{"compound": "Ag2TeSe2S", "space_group": "Cc", "method": "HSEsol", "unit cell volume (24 atoms) [Å³]": 593.0}
{"compound": "KO", "space_group": "P-62m", "method": "PBEsol", "unit cell volume (12 atoms) [Å³]": 211.7}